When Sc8PSe4S3 (R-3m) is calculated with DFT (r2SCAN), the volume-specific absorption cross-section σ_abs/V of a small sphere in H₂O (400–700 nm) is 30 μm²/μm³ and the volume-specific absorption cross-section σ_abs/V of a small sphere in H₂O (700–1350 nm) is 9.5 μm²/μm³.

When RhCoBiO6 (P312) is calculated with r2SCAN+U, the volume-specific absorption cross-section σ_abs/V of a small sphere in H₂O (400–700 nm) is 16 μm²/μm³ and the volume-specific absorption cross-section σ_abs/V of a small sphere in H₂O (700–1350 nm) is 16 μm²/μm³.

We ran DFT (r2SCAN) on Pd6ScAs (P4/mmm) and found that its volume-specific absorption cross-section σ_abs/V of a small sphere in H₂O (400–700 nm) is 11 μm²/μm³ and its volume-specific absorption cross-section σ_abs/V of a small sphere in H₂O (700–1350 nm) is 4.5 μm²/μm³.

When YRhSi2 (Cmcm) is calculated with DFT (r2SCAN), the volume-specific absorption cross-section σ_abs/V of a small sphere in H₂O (400–700 nm) is 20 μm²/μm³ and the volume-specific absorption cross-section σ_abs/V of a small sphere in H₂O (700–1350 nm) is 7.4 μm²/μm³.

We ran DFT (r2SCAN) on Mn2Ta (Fd-3m) and found that its volume-specific absorption cross-section σ_abs/V of a small sphere in H₂O (400–700 nm) is 10 μm²/μm³ and its volume-specific absorption cross-section σ_abs/V of a small sphere in H₂O (700–1350 nm) is 3.7 μm²/μm³.

When Ba3In8Ge3 (Immm) is calculated with DFT (r2SCAN), the volume-specific absorption cross-section σ_abs/V of a small sphere in H₂O (400–700 nm) is 14 μm²/μm³ and the volume-specific absorption cross-section σ_abs/V of a small sphere in H₂O (700–1350 nm) is 4.1 μm²/μm³.

We ran DFT (r2SCAN) on Au5Pd4 (Immm) and found that its volume-specific absorption cross-section σ_abs/V of a small sphere in H₂O (400–700 nm) is 20 μm²/μm³ and its volume-specific absorption cross-section σ_abs/V of a small sphere in H₂O (700–1350 nm) is 4.8 μm²/μm³.

When AuCu6Ni (P4/mmm) is calculated with DFT (r2SCAN), the volume-specific absorption cross-section σ_abs/V of a small sphere in H₂O (400–700 nm) is 21 μm²/μm³ and the volume-specific absorption cross-section σ_abs/V of a small sphere in H₂O (700–1350 nm) is 3.3 μm²/μm³.

We ran DFT (r2SCAN) on PtPd4Y5 (P4/mmm) and found that its volume-specific absorption cross-section σ_abs/V of a small sphere in H₂O (400–700 nm) is 33 μm²/μm³ and its volume-specific absorption cross-section σ_abs/V of a small sphere in H₂O (700–1350 nm) is 8.3 μm²/μm³.

When yttrium nickelate (R-3c) is calculated with r2SCAN+U, the volume-specific absorption cross-section σ_abs/V of a small sphere in H₂O (400–700 nm) is 17 μm²/μm³ and the volume-specific absorption cross-section σ_abs/V of a small sphere in H₂O (700–1350 nm) is 16 μm²/μm³.

We ran r2SCAN+rVV10 on La4B4Br5 (C2/m) and found that its volume-specific absorption cross-section σ_abs/V of a small sphere in H₂O (400–700 nm) is 13 μm²/μm³ and its volume-specific absorption cross-section σ_abs/V of a small sphere in H₂O (700–1350 nm) is 10 μm²/μm³.

When Ga6Au8Ag (R-3) is calculated with DFT (r2SCAN), the volume-specific absorption cross-section σ_abs/V of a small sphere in H₂O (400–700 nm) is 14 μm²/μm³ and the volume-specific absorption cross-section σ_abs/V of a small sphere in H₂O (700–1350 nm) is 2.3 μm²/μm³.

We ran DFT (r2SCAN) on Mg4In15Ga (P4/mmm) and found that its volume-specific absorption cross-section σ_abs/V of a small sphere in H₂O (400–700 nm) is 3.4 μm²/μm³ and its volume-specific absorption cross-section σ_abs/V of a small sphere in H₂O (700–1350 nm) is 0.76 μm²/μm³.

We ran DFT (r2SCAN) on TaInSe2 (P-6m2) and found that its volume-specific absorption cross-section σ_abs/V of a small sphere in H₂O (400–700 nm) is 14 μm²/μm³ and its volume-specific absorption cross-section σ_abs/V of a small sphere in H₂O (700–1350 nm) is 8.6 μm²/μm³.

We ran DFT (r2SCAN) on Al2Zn7Ag3 (P2/m) and found that its volume-specific absorption cross-section σ_abs/V of a small sphere in H₂O (400–700 nm) is 7.5 μm²/μm³ and its volume-specific absorption cross-section σ_abs/V of a small sphere in H₂O (700–1350 nm) is 2.1 μm²/μm³.

When Sr4Ga2Si5 (P2/m) is calculated with DFT (r2SCAN), the volume-specific absorption cross-section σ_abs/V of a small sphere in H₂O (400–700 nm) is 15 μm²/μm³ and the volume-specific absorption cross-section σ_abs/V of a small sphere in H₂O (700–1350 nm) is 7.8 μm²/μm³.

We ran DFT (r2SCAN) on Pt9Sn2Sb (P4/mmm) and found that its volume-specific absorption cross-section σ_abs/V of a small sphere in H₂O (400–700 nm) is 8.6 μm²/μm³ and its volume-specific absorption cross-section σ_abs/V of a small sphere in H₂O (700–1350 nm) is 2.2 μm²/μm³.

When Sn2Rh3Mg2 (R3m) is calculated with DFT (r2SCAN), the volume-specific absorption cross-section σ_abs/V of a small sphere in H₂O (400–700 nm) is 25 μm²/μm³ and the volume-specific absorption cross-section σ_abs/V of a small sphere in H₂O (700–1350 nm) is 6.5 μm²/μm³.

We ran DFT (r2SCAN) on HfV4In (F-43m) and found that its volume-specific absorption cross-section σ_abs/V of a small sphere in H₂O (400–700 nm) is 13 μm²/μm³ and its volume-specific absorption cross-section σ_abs/V of a small sphere in H₂O (700–1350 nm) is 4.1 μm²/μm³.

When MgRuSi4 (I4/mcm) is calculated with DFT (r2SCAN), the volume-specific absorption cross-section σ_abs/V of a small sphere in H₂O (400–700 nm) is 8.6 μm²/μm³ and the volume-specific absorption cross-section σ_abs/V of a small sphere in H₂O (700–1350 nm) is 3.0 μm²/μm³.

We ran DFT (r2SCAN) on SrYMgIn (P4mm) and found that its volume-specific absorption cross-section σ_abs/V of a small sphere in H₂O (400–700 nm) is 23 μm²/μm³ and its volume-specific absorption cross-section σ_abs/V of a small sphere in H₂O (700–1350 nm) is 6.0 μm²/μm³.

We ran DFT (r2SCAN) on RhNiLaSi2 (I-4m2) and found that its volume-specific absorption cross-section σ_abs/V of a small sphere in H₂O (400–700 nm) is 19 μm²/μm³ and its volume-specific absorption cross-section σ_abs/V of a small sphere in H₂O (700–1350 nm) is 8.1 μm²/μm³.

When Sn2PdIrSr (P4/nmm) is calculated with DFT (r2SCAN), the volume-specific absorption cross-section σ_abs/V of a small sphere in H₂O (400–700 nm) is 29 μm²/μm³ and the volume-specific absorption cross-section σ_abs/V of a small sphere in H₂O (700–1350 nm) is 5.5 μm²/μm³.

We ran DFT (r2SCAN) on Au5Ca4Si2 (P2/m) and found that its volume-specific absorption cross-section σ_abs/V of a small sphere in H₂O (400–700 nm) is 22 μm²/μm³ and its volume-specific absorption cross-section σ_abs/V of a small sphere in H₂O (700–1350 nm) is 10 μm²/μm³.

When CaYPt2 (Amm2) is calculated with DFT (r2SCAN), the volume-specific absorption cross-section σ_abs/V of a small sphere in H₂O (400–700 nm) is 14 μm²/μm³ and the volume-specific absorption cross-section σ_abs/V of a small sphere in H₂O (700–1350 nm) is 6.9 μm²/μm³.

We ran DFT (r2SCAN) on CuCoYLa (Amm2) and found that its volume-specific absorption cross-section σ_abs/V of a small sphere in H₂O (400–700 nm) is 19 μm²/μm³ and its volume-specific absorption cross-section σ_abs/V of a small sphere in H₂O (700–1350 nm) is 5.9 μm²/μm³.

We ran r2SCAN+rVV10 on Sr4As2N (I4/mmm) and found that its volume-specific absorption cross-section σ_abs/V of a small sphere in H₂O (400–700 nm) is 3.1 μm²/μm³ and its volume-specific absorption cross-section σ_abs/V of a small sphere in H₂O (700–1350 nm) is 14 μm²/μm³.

When AlInSc2 (Cmmm) is calculated with DFT (r2SCAN), the volume-specific absorption cross-section σ_abs/V of a small sphere in H₂O (400–700 nm) is 15 μm²/μm³ and the volume-specific absorption cross-section σ_abs/V of a small sphere in H₂O (700–1350 nm) is 6.9 μm²/μm³.

We ran DFT (r2SCAN) on Lu2Au2In (P4/mbm) and found that its volume-specific absorption cross-section σ_abs/V of a small sphere in H₂O (400–700 nm) is 21 μm²/μm³ and its volume-specific absorption cross-section σ_abs/V of a small sphere in H₂O (700–1350 nm) is 4.0 μm²/μm³.

When Ag4Mg3Y (P4/mmm) is calculated with DFT (r2SCAN), the volume-specific absorption cross-section σ_abs/V of a small sphere in H₂O (400–700 nm) is 24 μm²/μm³ and the volume-specific absorption cross-section σ_abs/V of a small sphere in H₂O (700–1350 nm) is 4.0 μm²/μm³.

When SnNi2LaSb (P4/nmm) is calculated with DFT (r2SCAN), the volume-specific absorption cross-section σ_abs/V of a small sphere in H₂O (400–700 nm) is 18 μm²/μm³ and the volume-specific absorption cross-section σ_abs/V of a small sphere in H₂O (700–1350 nm) is 7.3 μm²/μm³.

We ran r2SCAN+rVV10 on Ti2TaSe6 (P-31m) and found that its volume-specific absorption cross-section σ_abs/V of a small sphere in H₂O (400–700 nm) is 17 μm²/μm³ and its volume-specific absorption cross-section σ_abs/V of a small sphere in H₂O (700–1350 nm) is 6.0 μm²/μm³.